[PBEsol] MoZr6Sb2 (space group P-62m, no. 189): unit cell volume (9 atoms) = 191.6 Å³, volume per atom = 21.29 Å³
[r2SCAN] PdNi3N (space group Pm-3m, no. 221): unit cell volume = 53.40 Å³, number of formula units Z = 1, volume per atom = 10.68 Å³
[PBEsol] BiAuCs2Br6 (space group P4/mmm, no. 123): unit cell volume (10 atoms) = 357.9 Å³
[HSE06] FeBiBa2S5 (space group Pnma, no. 62): cell volume = 983.2 Å³, number of atoms in the cell = 36, volume per atom = 27.31 Å³
[PBEsol+D3(BJ)] Mg2Si2PSb3 (space group C2, no. 5): volume of the unit cell = 428.4 Å³, number of formula units Z = 2
[r2SCAN] Al4Ni15Hf (space group P4/mmm, no. 123): conventional cell volume (Z = 1) = 225.8 Å³
[r2SCAN] Cr32N3 (space group P2/m): cell volume V (35 atoms) = 432.9 Å³
[PBEsol] SiGe (space group R3m, no. 160): unit cell volume (hexagonal axes) = 511.3 Å³, number of atoms in the cell = 24, volume per atom = 21.30 Å³
[r2SCAN] AgK3 (space group Fm-3m, no. 225): conventional cell volume (Z = 4) = 710.6 Å³, volume per atom = 44.41 Å³
[r2SCAN+D4] antimony(III) oxyfluoride (space group P2_1/m, no. 11): volume of the conventional unit cell = 103.4 Å³, number of formula units Z = 2, volume per atom = 17.24 Å³
[r2SCAN] Al8Mn5 (space group C2/m, no. 12): unit-cell volume (Z = 4) = 732.2 Å³
[MACE-MPA-0 (machine-learned potential)] Ta2LiKO6 (space group R32, no. 155): cell volume V (hexagonal axes) = 372.0 Å³, number of atoms in the cell = 30, volume per atom = 12.40 Å³
[r2SCANh] TiNa2TeO6 (space group R3, no. 146): conventional cell volume (hexagonal axes, Z = 3) = 367.5 Å³
[PET-OMat-S (machine-learned potential)] W3SeO12 (space group P4, no. 75): cell volume (16 atoms) = 210.2 Å³
[r2SCAN+rVV10] CsScBr3 (space group P63/mmc): unit cell volume = 318.1 Å³, number of formula units Z = 2, volume per atom = 31.81 Å³
[r2SCANh] CdSb2 (space group P4_12_12, no. 92): cell volume V = 857.8 Å³, number of atoms in the cell = 24
[r2SCAN] AgAu2 (space group Pnma, no. 62): unit cell volume = 209.1 Å³, number of formula units Z = 4
[PBEsol] Ni5Mn2Fe3 (space group P3m1, no. 156) (remark: doubtful): unit-cell volume = 103.5 Å³, number of atoms in the cell = 10
[r2SCAN] La4Mg3Ca3 (space group P2/m, no. 10) (remark: doubtful: the cells may differ in a second way, such as a distortion that only some of them made, so their differences needn't come from the stated change): volume of the unit cell (10 atoms) = 342.7 Å³
[r2SCAN+U] K3MoF6 (space group Fm-3m): cell volume = 733.6 Å³, number of formula units Z = 4
[r2SCAN+D3(BJ)-ATM] GaCd2CuTe4 (space group I-42m, no. 121): unit cell volume (16 atoms) = 490.9 Å³
[r2SCAN] Pt2PdBa2 (space group C2/c, no. 15): conventional cell volume = 505.4 Å³, number of formula units Z = 4, volume per atom = 25.27 Å³
[PBEsol] NiAu2Cr (space group I-4m2, no. 119): cell volume V = 115.5 Å³, number of formula units Z = 2, volume per atom = 14.44 Å³
[r2SCAN+U] V2Fe3RbO10 (space group R3, no. 146): unit cell volume (hexagonal axes) = 734.9 Å³, number of atoms in the cell = 48